[DFT (r2SCAN)] Pd₃Tl₂S₂ [R3̄m], (0001) face: surface energy = 0.32 J/m²